Calculated properties

SiP₄H₈ (P2₁/c) by r²SCAN+rVV10 => shear modulus of elasticity 4.1 GPa, Young's modulus (Y) 10.4 GPa, transverse contraction ratio 0.26, D_calc 1.41 g/cm3, modulus of hydrostatic compression 7.2 GPa, Ranganathan–Ostoja-Starzewski anisotropy index 0.49
Ga₅Pd₅Y₂ (Pmmm) by r2SCAN => shear modulus of elasticity 48.7 GPa, Young's modulus (Y) 129 GPa, transverse contraction ratio 0.33, D_calc 8.43 g/cm3, modulus of hydrostatic compression 124 GPa, Ranganathan–Ostoja-Starzewski anisotropy index 0.09
HoAuSn (F-43m) by r2SCAN => shear modulus of elasticity 48.1 GPa, Young's modulus (Y) 123 GPa, transverse contraction ratio 0.28, D_calc 10.8 g/cm3, modulus of hydrostatic compression 92.6 GPa, Ranganathan–Ostoja-Starzewski anisotropy index 0.08
HfY₂Ca₂CO₂N₂ (R3m) by r2SCAN => shear modulus of elasticity 108 GPa, Young's modulus (Y) 262 GPa
InPd₂Ca (Fm-3m) by PBEsol => shear modulus of elasticity 26 GPa, Young's modulus (Y) 72 GPa
Ti₅HfO₆ (P-6) by r²SCAN+U => shear modulus of elasticity 132 GPa, Young's modulus (Y) 321 GPa
Ga₂Mg₅ (Ibam) by r2SCAN => shear modulus of elasticity 28 GPa, Young's modulus (Y) 71 GPa
Ti₁₃Sc₅MgN₂₀ (P1) by r2SCAN => shear modulus of elasticity 186 GPa, Young's modulus (Y) 447 GPa
NiCrSrAs₂ (I-4m2) by r2SCAN => shear modulus of elasticity 35.9 GPa, Young's modulus (Y) 91.6 GPa, transverse contraction ratio 0.27, D_calc 5.89 g/cm3, modulus of hydrostatic compression 66.9 GPa, Ranganathan–Ostoja-Starzewski anisotropy index 0.49
SrP₇ (P2₁/c) by r2SCAN => shear modulus of elasticity 26.6 GPa, Young's modulus (Y) 66.0 GPa, transverse contraction ratio 0.24, D_calc 2.86 g/cm3, modulus of hydrostatic compression 40.1 GPa, Ranganathan–Ostoja-Starzewski anisotropy index 1.2
Al₂In₄Sr₃ (C2/m) by r2SCAN => shear modulus of elasticity 27.6 GPa, Young's modulus (Y) 67.2 GPa, transverse contraction ratio 0.22, D_calc 4.91 g/cm3, modulus of hydrostatic compression 38.0 GPa, Ranganathan–Ostoja-Starzewski anisotropy index 0.52
Cr2MnC (Cmcm) by r2SCAN => shear modulus of elasticity 130 GPa, Young's modulus (Y) 302 GPa, transverse contraction ratio 0.16, D_calc 6.96 g/cm3, modulus of hydrostatic compression 144 GPa, Ranganathan–Ostoja-Starzewski anisotropy index 0.30
PdLa₄O₇ (C2/m) by r2SCAN => shear modulus of elasticity 56.7 GPa, Young's modulus (Y) 148 GPa, transverse contraction ratio 0.31, D_calc 6.92 g/cm3, modulus of hydrostatic compression 119 GPa, Ranganathan–Ostoja-Starzewski anisotropy index 1.1
Bi₂GaAu₃ (Imm2) by r2SCAN => shear modulus of elasticity 15.1 GPa, Young's modulus (Y) 42.7 GPa, transverse contraction ratio 0.41, D_calc 13.4 g/cm3, modulus of hydrostatic compression 81.6 GPa, Ranganathan–Ostoja-Starzewski anisotropy index 1.8
GaS₂ (P-1) by r²SCAN+rVV10 => shear modulus of elasticity 15.8 GPa, Young's modulus (Y) 39.3 GPa, transverse contraction ratio 0.25, D_calc 3.34 g/cm3, modulus of hydrostatic compression 19.1 GPa, Ranganathan–Ostoja-Starzewski anisotropy index 4.8
Y5Ru2Sn (I4/mcm) by r2SCAN => shear modulus of elasticity 23.6 GPa, Young's modulus (Y) 63.1 GPa, transverse contraction ratio 0.34, D_calc 6.27 g/cm3, modulus of hydrostatic compression 61.4 GPa, Ranganathan–Ostoja-Starzewski anisotropy index 0.67
CuBeGaSe3 (C2221) by r2SCAN => shear modulus of elasticity 38 GPa, Young's modulus (Y) 98 GPa
ZrNb3Mn8 (P-4m2) by r2SCAN => shear modulus of elasticity 87 GPa, Young's modulus (Y) 201 GPa
GaCuRh₂Sc₄ (R-3m) by r2SCAN => shear modulus of elasticity 42.6 GPa, Young's modulus (Y) 114 GPa, transverse contraction ratio 0.34, D_calc 6.25 g/cm3, modulus of hydrostatic compression 118 GPa, Ranganathan–Ostoja-Starzewski anisotropy index 0.26
CuAgPO₄ (P2₁/c) by r2SCAN => shear modulus of elasticity 29.4 GPa, Young's modulus (Y) 79.1 GPa, transverse contraction ratio 0.34, D_calc 5.40 g/cm3, modulus of hydrostatic compression 61.7 GPa, Ranganathan–Ostoja-Starzewski anisotropy index 2.3
ordered SrSe₀.₇₅S₀.₂₅ (R-3m) by r²SCAN+rVV10 => shear modulus of elasticity 32 GPa, Young's modulus (Y) 79 GPa
ReWTi (P4mm) by r2SCAN => shear modulus of elasticity 113 GPa, Young's modulus (Y) 297 GPa
ErAgSe2 (P212121) by r2SCAN => shear modulus of elasticity 25.2 GPa, Young's modulus (Y) 66.3 GPa, transverse contraction ratio 0.31, D_calc 7.39 g/cm3, modulus of hydrostatic compression 58.7 GPa, Ranganathan–Ostoja-Starzewski anisotropy index 0.12 [measured: density = 7.25 g/cm³ (orthorhombic, AgErSe2 type, direct density measurement)]
Tutton salt Tl₂Mg(SO₄)₂·6H₂O by r2SCAN => shear modulus of elasticity 9.1 GPa, Young's modulus (Y) 24.7 GPa, transverse contraction ratio 0.35, D_calc 3.60 g/cm3, modulus of hydrostatic compression 27.0 GPa, Ranganathan–Ostoja-Starzewski anisotropy index 0.94 [measured: density = 3.573 g/cm³ (293 K)]
Ga₂ZnMgBaN₄ (P2/m) by LDA => shear modulus of elasticity 80 GPa, Young's modulus (Y) 202 GPa
FeRh4Si2 (R-3m) by r2SCAN => shear modulus of elasticity 95.0 GPa, Young's modulus (Y) 250 GPa, transverse contraction ratio 0.32, D_calc 9.11 g/cm3, modulus of hydrostatic compression 227 GPa, Ranganathan–Ostoja-Starzewski anisotropy index 0.16
Cs5BrCl4 (I4/m) by r²SCAN+rVV10 => shear modulus of elasticity 6.1 GPa, Young's modulus (Y) 16.2 GPa, transverse contraction ratio 0.33, D_calc 3.45 g/cm3, modulus of hydrostatic compression 15.6 GPa, Ranganathan–Ostoja-Starzewski anisotropy index 6.3
MoWBeZnN₄ (R3m) by r2SCAN => shear modulus of elasticity 152 GPa, Young's modulus (Y) 387 GPa
ZnRu₃Si₂ (P4/mmm) by r2SCAN => shear modulus of elasticity 111 GPa, Young's modulus (Y) 288 GPa, transverse contraction ratio 0.30, D_calc 9.26 g/cm3, modulus of hydrostatic compression 240 GPa, Ranganathan–Ostoja-Starzewski anisotropy index 0.04
CuIrZr₄ (Cmmm) by r2SCAN => shear modulus of elasticity 55.9 GPa, Young's modulus (Y) 148 GPa, transverse contraction ratio 0.32, D_calc 8.89 g/cm3, modulus of hydrostatic compression 137 GPa, Ranganathan–Ostoja-Starzewski anisotropy index 0.32
Co₂ZrSc (Fm-3m) by r2SCAN => shear modulus of elasticity 72.7 GPa, Young's modulus (Y) 182 GPa, transverse contraction ratio 0.25, D_calc 6.60 g/cm3, modulus of hydrostatic compression 122 GPa, Ranganathan–Ostoja-Starzewski anisotropy index 0.02
Ti3Mn (Immm) by r2SCAN => shear modulus of elasticity 74.3 GPa, Young's modulus (Y) 190 GPa, transverse contraction ratio 0.28, D_calc 5.44 g/cm3, modulus of hydrostatic compression 144 GPa, Ranganathan–Ostoja-Starzewski anisotropy index 0.27